r2SCAN+U+rVV10 run on Mn(AsF6)2 [R-3] finished: unit cell volume (hexagonal axes, 180 atoms) = 2207 Å³, volume per atom = 12.26 Å³
DFT (LDA) run on ZnGeN2 [P-6m2] finished: unit cell volume (Z = 1) = 49.78 Å³
vdW-DF2 run on Ag5InF8 [No. 82] finished: unit cell volume = 419.7 Å³, number of formula units Z = 2
DFT-PBE run on SrCoSeO2 [No. 123] finished: unit cell volume (5 atoms) = 79.57 Å³
DFT-HSE06 run on CdMg4O5 [No. 119] finished: unit cell volume (20 atoms) = 253.3 Å³
DFT-r2SCAN run on Ti2WAl [No. 123] finished: unit cell volume (Z = 1) = 64.41 Å³
DFT-PBEsol run on InAl4PAs4 [No. 8] finished: unit cell volume = 465.4 Å³, number of formula units Z = 2
MS2 run on NiCoSi [F-43m] finished: unit cell volume = 147.1 Å³, number of formula units Z = 4, volume per atom = 12.26 Å³
SCAN run on NbIr3 [Pm-3m] finished: unit cell volume (Z = 1) = 57.26 Å³
TPSS run on Pt finished: unit cell volume (4 atoms) = 61.41 Å³, volume per atom = 15.35 Å³
PBE+D3(BJ) run on BiVSe4 [P2/m] finished: unit cell volume (6 atoms) = 138.8 Å³, volume per atom = 23.13 Å³
MACE-MPA-0 (machine-learned potential) run on ZnHgS2 [No. 166] finished: unit cell volume (hexagonal axes) = 231.7 Å³, number of atoms in the cell = 12